DFT results

With r²SCAN+rVV10, we obtain for In₄WO₅ in P2₁/c, No. 14 a net magnetic moment μ of 0.00 μB/atom.
Calculations on KTlGeSeS2 in P-1 with r²SCAN + spin-orbit coupling yield a spin-splitting energy ΔE (VB) of 0.00 meV, a valence-band spin-splitting coefficient α of 0.00 eV Å, a magnitude of the conduction-band spin splitting of 0.00 meV and a linear spin-splitting coefficient of the conduction band of 0.00 eV Å.
Calculations on MgAg₂SiSe₄ in I4̄2m, No. 121 with PET-OMAD-S (machine-learned potential) yield a lowest Γ-point phonon frequency excluding acoustic modes (imaginary reported as negative) of 41.94 1/cm.
Calculations on Na₂ZrGeTe₄ in P2/m, No. 10 with r²SCAN+rVV10 shifted to the HSE06 gap yield a calculated onset energy in excess of the band gap Eg of 0.66 eV, a threshold energy for direct absorption of 10 per micrometer of 1.41 eV, an α_direct at λ = 589 nm of 35 per μm and an ideal solar cell efficiency η (thickness L = 0.5 μm, direct absorption) of 8.9 %.
With r²SCAN, we obtain for ordered PdGe₀.₂₅Si₀.₇₅ in Pm, No. 6 a reflectance at 450 nm of 53 %, a reflectance at 550 nm of 50 %, a reflectance at 633 nm of 49 % and a reflectance at 650 nm of 49 %.
Calculations on GeSbS in C2/m, No. 12 with r²SCAN+rVV10 yield an average atomic basin volume of germanium from Bader analysis of 17.8 Å3, an average atomic basin volume of antimony from Bader analysis of 32.0 Å3 and an average atomic basin volume of sulfur from Bader analysis of 28.0 Å3.
Calculations on BiCrSe₃ in P2₁/m, No. 11 with r²SCAN+rVV10 yield a hole effective mass parallel to the layers of 0.71 m_0, a density of states effective mass of holes of 1.1 m_0, a NV (300 K) of 2.9e+19 cm⁻³, an energy separation to the next valence band of the same spin of 0.68 eV and an energy separation between the spin-up and spin-down valence-band maxima of 0.01 eV.
With r²SCAN, we obtain for a (110)-oriented KBa₂SiO₄F surface in I4/mcm, No. 140 a γ_surf of 0.71 J/m^2.
Calculations on SrPdIn₆ in P4/mmm, No. 123 with r²SCAN+rVV10 yield a net magnetic moment μ of 0.00 μB/atom.
With r²SCAN, we obtain for the (100) surface of BaMg2Ga6 in Immm (8.6 Å film) a work function of 3.70 eV.
With r²SCAN+rVV10, we obtain for C11H12N4 in C2/c a hole mass along the b-axis of 2.9 m_0, a m* of holes at 4° from the normal to (001) of 4.7 m_0 and a hole mass 4° off the a-axis of 21 m_0.
With HSE06 + spin-orbit coupling, we obtain for the interface of GaAs₁₋ₓSbₓ (x = 0.4375) with InₓGa₁₋ₓAs (x = 0.4375) on InP(001) a CBO (In₀.₄₃₇₅Ga₀.₅₆₂₅As relative to GaAs₀.₅₆₂₅Sb₀.₄₃₇₅) of -0.392 eV, a VBO (GaAs₀.₅₆₂₅Sb₀.₄₃₇₅ relative to In₀.₄₃₇₅Ga₀.₅₆₂₅As) of 0.329 eV, a calculated band gap of GaAs₀.₅₆₂₅Sb₀.₄₃₇₅ of 0.690 eV and a calculated band gap of In₀.₄₃₇₅Ga₀.₅₆₂₅As of 0.627 eV.
With HSE06, we obtain for Ba₂N₂I in C2/c, No. 15 a calculated E_gap of 0.47 eV.
With r²SCAN+rVV10, we obtain for Pb(SeH)Br in C2/m an energy above the hull (EAH) of 27 meV per atom, a cohesive energy (E_coh) of 2.95 eV/atom, a D_calc of 6.00 g/cm^3 and a ΔEf with SOC of -0.483 eV/atom.
Calculations on P63/mmc Zr(10-11) on P-62m Pd2Si(11-21), fit 2 with r²SCAN+rVV10 yield a work of separation per unit area of 3.91 J/m^2, a shortest distance across the interface of 2.72 angstrom and a V_CPD of -1.08 eV.
Calculations on Li2TlNpO6 in R3 with r²SCAN shifted to the HSE06 gap yield a calculated onset energy in excess of the band gap Eg of 0.37 eV, a threshold energy for direct absorption of 10 per micrometer of 3.63 eV, an α_direct at λ = 589 nm of 0.00 per μm and an ideal solar cell efficiency η (thickness L = 0.5 μm, direct absorption) of 7.0 %.
Calculations on a vacancy on the Zn sublattice in ordered Mg₀.₂₅Zn₀.₇₅Se in I4̄2m, No. 121 (crystallographic site 4d, (x, y, z) = (0, 0.5, 0.25)) with r²SCAN with HSE06 band edges (remark: further charges may be stable) yield an emission bandwidth at 300 K for electron capture by a center of charge -1 of 0.36 eV.
With r²SCAN, we obtain for Y₂Au₃Ga₅ in P4̄m2, No. 115 an atomic volume of 19.3 Å3/atom.
With r²SCAN, we obtain for Ti₅CuZn₄ in Pmma, No. 51 a max. atomic-sphere spin moment ms of 0.90 Bohr magnetons.
Calculations on Sc₈CAs₃Se₄ in R3̄m, No. 166 with r²SCAN yield a reflectance at 450 nm of 34 %, a reflectance at 550 nm of 34 %, a reflectance at 633 nm of 32 % and a reflectance at 650 nm of 32 %.
With r²SCAN+U, we obtain for Li2FeV(P2O7)2 in P1 a net magnetic moment μ of 0.14 μB/atom.
With r²SCAN, we obtain for KAl(BH₄)₄ in Fddd, No. 70 a calculated smallest direct gap of 7.15 eV.
With r²SCAN, we obtain for Sn2CSi5 in P-42m an enthalpy of formation of 0.40 eV/atom.
Calculations on GdPb in P4/mmm with r²SCAN yield a net magnetic moment μ of 0.00 μB/atom.
With r²SCAN, we obtain for BaAcMnS₄ in Cmcm, No. 63 a DOS at EF of 0.13 per eV per atom.
Calculations on La₃CuAl₂O₉ in P3̄m1, No. 164 with r²SCAN yield a bulk modulus K of 203 GPa.
Calculations on hole transport in CaCuSb in P6₃/mmc, No. 194 with HSE06 + spin-orbit coupling yield a thermoelectric power at 300 K and a carrier density of 1e+18 cm⁻³ of 114 μV K⁻¹, a thermoelectric power at 300 K and a carrier density of 1e+19 cm⁻³ of 90 μV K⁻¹ and a thermoelectric power at 300 K and a carrier density of 1e+20 cm⁻³ of 35 μV K⁻¹.
Calculations on CaLa₄Cu₆S₁₀ in P1̄, No. 2 with r²SCAN (remark: without LO-TO splitting) yield a highest Γ-point phonon frequency of 331 1/cm.
Calculations on SbB₃As₄ in P4̄m2, No. 115 with r²SCAN yield a lowest Γ-point phonon frequency excluding acoustic modes (imaginary reported as negative) of -84.97 1/cm.
With GGA-PBEsol, we obtain for NbRuP in F-43m (remark: doubtful: the gap is so narrow that the bands may be inverted) a hole effective mass (harmonic mean over directions) of 0.616 m_0.
With r²SCAN, we obtain for Sc3NbPd12 in P4/mmm a bulk modulus K of 171 GPa.
Calculations on Tl4Y3BiSe8 in R-3m with r²SCAN+rVV10 yield an energy above the hull (EAH) of 3 meV per atom, a cohesive energy (E_coh) of 4.24 eV/atom, a D_calc of 6.93 g/cm^3 and a ΔEf with SOC of -1.273 eV/atom.